Calculated properties

- BaCaVF7 (P21/c): r²SCAN+U EFG tensor eigenvalue Vzz for Ba 6.95 ×10²¹ V/m², electric field gradient asymmetry η at the barium nucleus 0.37, magnitude of the Ba quadrupole coupling constant 39.7 MHz, highest ν_NQR(Ba) 20.3 MHz, EFG tensor eigenvalue Vzz for Ca 2.52 ×10²¹ V/m², electric field gradient asymmetry η at the calcium nucleus 0.37
- monoclinic Ce2 O6 Rb3 Sr1 (No. 12): r²SCAN+U EFG tensor eigenvalue Vzz for Sr 9.27 ×10²¹ V/m², electric field gradient asymmetry η at the strontium nucleus 0.05, magnitude of the Sr quadrupole coupling constant 68.3 MHz, highest ν_NQR(Sr) 11.4 MHz
- trigonal Ag2 Na1 Rb1 Se2 (No. 164): r²SCAN+rVV10 EFG tensor eigenvalue Vzz for Rb -1.76 ×10²¹ V/m², electric field gradient asymmetry η at the rubidium nucleus 0.00, magnitude of the Rb quadrupole coupling constant 5.68 MHz, highest ν_NQR(Rb) 2.84 MHz, EFG tensor eigenvalue Vzz for Na 0.28 ×10²¹ V/m², electric field gradient asymmetry η at the sodium nucleus 0.00
- rhombohedral Cu2 Si1 Sr1 (No. 166): r2SCAN meta-GGA EFG tensor eigenvalue Vzz for Sr -6.76 ×10²¹ V/m², electric field gradient asymmetry η at the strontium nucleus 0.00, magnitude of the Sr quadrupole coupling constant 49.8 MHz, highest ν_NQR(Sr) 8.31 MHz, EFG tensor eigenvalue Vzz for Cu 6.98 ×10²¹ V/m², electric field gradient asymmetry η at the copper nucleus 0.00
- orthorhombic La1 Rh2 Sn1 (No. 59): r2SCAN meta-GGA EFG tensor eigenvalue Vzz for Sn 10.3 ×10²¹ V/m², electric field gradient asymmetry η at the tin nucleus 0.46
- Sc6BiAs2Se3 (C2/m): r2SCAN meta-GGA EFG tensor eigenvalue Vzz for Bi 4.27 ×10²¹ V/m², electric field gradient asymmetry η at the bismuth nucleus 0.77, magnitude of the Bi quadrupole coupling constant 43.6 MHz, highest ν_NQR(Bi) 6.90 MHz, EFG tensor eigenvalue Vzz for As 0.61 ×10²¹ V/m², electric field gradient asymmetry η at the arsenic nucleus 0.93
- monoclinic I6 In1 U1 (No. 12): r²SCAN+rVV10 EFG tensor eigenvalue Vzz for In 6.22 ×10²¹ V/m², electric field gradient asymmetry η at the indium nucleus 0.20, magnitude of the In quadrupole coupling constant 116 MHz, highest ν_NQR(In) 19.3 MHz
- orthorhombic Ba1 Mn1 Sr1 Te3 (No. 62): r²SCAN+rVV10 EFG tensor eigenvalue Vzz for Ba -4.07 ×10²¹ V/m², electric field gradient asymmetry η at the barium nucleus 0.53, magnitude of the Ba quadrupole coupling constant 23.2 MHz, highest ν_NQR(Ba) 12.1 MHz, EFG tensor eigenvalue Vzz for Sr -1.63 ×10²¹ V/m², electric field gradient asymmetry η at the strontium nucleus 0.45
- trigonal Cd1 Cl6 K1 Pu1 (No. 163): r²SCAN+U EFG tensor eigenvalue Vzz for Cl -5.74 ×10²¹ V/m², electric field gradient asymmetry η at the chlorine nucleus 0.64, magnitude of the Cl quadrupole coupling constant 11.3 MHz, highest ν_NQR(Cl) 6.04 MHz
- hexagonal B1 Ga3 Ta5 (No. 193): r2SCAN meta-GGA EFG tensor eigenvalue Vzz for Ga -7.49 ×10²¹ V/m², electric field gradient asymmetry η at the gallium nucleus 0.72, magnitude of the Ga quadrupole coupling constant 30.9 MHz, highest ν_NQR(Ga) 16.7 MHz, EFG tensor eigenvalue Vzz for B 0.58 ×10²¹ V/m², electric field gradient asymmetry η at the boron nucleus 0.00
- orthorhombic Sn4 Ti3 Y2 (No. 62): r2SCAN meta-GGA EFG tensor eigenvalue Vzz for Y -1.26 ×10²¹ V/m², electric field gradient asymmetry η at the yttrium nucleus 0.71
- KCaPSe4 (P21/m): r²SCAN+rVV10 EFG tensor eigenvalue Vzz for K 1.06 ×10²¹ V/m², electric field gradient asymmetry η at the potassium nucleus 0.50, magnitude of the K quadrupole coupling constant 1.54 MHz, highest ν_NQR(K) 0.801 MHz, EFG tensor eigenvalue Vzz for Ca 1.57 ×10²¹ V/m², electric field gradient asymmetry η at the calcium nucleus 0.79